First-principles data

SrPt2InSb in P21/m by r2SCAN+SOC → unit-cell volume (10 atoms) 231.1 Å³